When Sr2Ca4GeO8 [I4/mmm, No. 139] is calculated with r2SCAN+D3(BJ)-ATM, the orientationally averaged electronic relative permittivity εr,∞ is 3.393, the zero-frequency electronic refractive index (directional average) is 1.842 and the extraordinary minus ordinary refractive index is 0.007.